* Li3P7 (trilithium heptaphosphide) (space group P2_12_12_1, #19): r2SCAN + spin-orbit coupling spin-splitting energy ΔE (VB) 0.00 meV, spin-orbit-induced spin splitting in the conduction band 4 meV
* RbAu(110) (Pm-3m)/BaMgF4(010) (Cmc2_1) junction: r2SCAN+rVV10 with HSE06 band edges barrier height for holes going from RbAu to BaMgF4 6.51 eV, barrier height for electrons going from BaMgF4 to RbAu -2.77 eV
* Zr3S3SeTe2 (space group P31m, #157): vdW-DF3-opt1 volume 25.3 Å³ per atom
* Pt3Au2Ga8 (space group Cmmm): DFT (r2SCAN) bare plasma frequency ω_pl 5.25 eV, rms Fermi velocity ⟨v_F²⟩^(1/2) 7.84 ×10⁵ m/s, product of electrical resistivity ρ and carrier mean free path λ 15.1 ×10⁻¹⁶ Ω m², lowest Drude plasma frequency 4.76 eV, largest intraband plasma frequency 5.58 eV, ρ × λ (best axis) 13.4 ×10⁻¹⁶ Ω m²
* monoclinic aluminum orthoniobate, -0.75% uniaxial deformation along [010]: DFT (PBEsol) (remark: doubtful) electron band mass 1.31 mₑ
* Ba2AuBi (space group Fm-3m, #225): DFT (r2SCAN) electronic part of the relative permittivity at the r²SCAN level 16.85
* BaAg2NiF6 (space group P21/c): r2SCAN+U calculated minimum direct band gap 2.66 eV
* InMn2Rh3 (space group P4/mmm, #123): EV93 DOS near E_F (about ±0.2 eV) 0.640 states/eV per atom, spin polarization ratio near the Fermi energy 71.35 %, maximum local spin moment 3.537 μ_B